First-principles data

Task: estimate the DFT (r2SCAN) result for Sr₂CaAs₂ (space group Cmc2₁).
Answer: cell volume (20 atoms) 641.8 Å³ and volume per atom 32.09 Å³

Task: estimate the r2SCANh result for cubic mercury difluoride.
Answer: cell volume 169.1 Å³ and number of formula units Z 4

Task: estimate the DFT (LDA) result for Na₂Ge₂Cl₃Br₃ (space group P-4m2).
Answer: cell volume 280.9 Å³ and number of formula units Z 1

Q: What does rev-vdW-DF2 give for Cd2OF2 (space group Cc)?
A: The cell volume (Z = 4) is 299.8 Å³.

Task: estimate the DFT (PBEsol) result for ScPt₂In (space group P4/mmm).
Answer: cell volume (4 atoms) 69.20 Å³

Task: estimate the PET-MAD-S 1.6 (machine-learned potential) result for AuCdSb (space group P213).
Answer: cell volume (12 atoms) 296.2 Å³

Task: estimate the DFT (r2SCAN) result for VZn₃Ga₃ (space group R-3m).
Answer: cell volume (hexagonal axes, Z = 3) 326.6 Å³

Q: What does DFT (r2SCAN) give for InAl₃O₆ (space group R3)?
A: The cell volume (hexagonal axes) is 282.3 Å³ and the number of atoms in the cell is 30.

Task: estimate the DFT (PBE) result for Ni₉Ga₃C (space group P4/mmm).
Answer: cell volume (Z = 1) 146.7 Å³

Q: What does MACE-MPA-0 (machine-learned potential) give for ThRh₂ (space group P6₃/mmc)?
A: The cell volume is 115.9 Å³, the number of atoms in the cell is 6 and the volume per atom is 19.31 Å³.

Q: What does DFT (r2SCAN) give for rutile tin(IV) oxide?
A: The cell volume (6 atoms) is 72.52 Å³.

Q: What does rVV10 give for Re₃S₅Te (space group Cm)?
A: The cell volume is 349.9 Å³ and the number of formula units Z is 2.

Task: estimate the LAK result for Be₁₁Al₂Si₁₁P₂₄ (space group P1).
Answer: cell volume (48 atoms) 828.0 Å³ and volume per atom 17.25 Å³

Task: estimate the DFT (LDA) result for InGa2AlAs4 (space group Pm).
Answer: cell volume 187.8 Å³, number of formula units Z 1 and volume per atom 23.48 Å³

Task: estimate the DFT (r2SCAN) result for La₂CuInO₆ (space group P2₁/c).
Answer: cell volume 258.4 Å³, number of formula units Z 2 and volume per atom 12.92 Å³

Q: What does HSE03+SOC give for NaCaMgInBr₆ (space group R3)?
A: The cell volume (hexagonal axes, Z = 3) is 941.4 Å³.

Q: What does DFT (r2SCAN) give for YThB₅ (space group Pc)?
A: The cell volume is 367.6 Å³ and the number of atoms in the cell is 28.

Q: What does DFT (r2SCAN) give for Mo₇Si (space group Pm-3)?
A: The cell volume is 122.3 Å³, the number of atoms in the cell is 8 and the volume per atom is 15.29 Å³.

Task: estimate the DFT (PBEsol) result for ScCdGa (space group P-6m2).
Answer: cell volume (Z = 1) 56.97 Å³ and volume per atom 18.99 Å³

Task: estimate the DFT (r2SCAN) result for YHf₂Re₆ (space group I4₁/amd).
Answer: cell volume 633.2 Å³, number of formula units Z 4 and volume per atom 17.59 Å³

Task: estimate the MS2 result for lead monosulfide (space group P6₃/mmc).
Answer: cell volume (4 atoms) 128.5 Å³

Task: estimate the DFT (PBE) result for CaMg₂P₂O₈ (space group R3m).
Answer: cell volume (hexagonal axes) 420.7 Å³, number of atoms in the cell 39 and volume per atom 10.79 Å³

Task: estimate the MACE-MPA-0 (machine-learned potential) result for Ta₄CrW₃N₄ (space group I4mm).
Answer: cell volume 290.0 Å³, number of formula units Z 2 and volume per atom 12.08 Å³

Task: estimate the DFT (r2SCAN) result for Ba₄GaSb (space group Pnma).
Answer: cell volume (24 atoms) 1018 Å³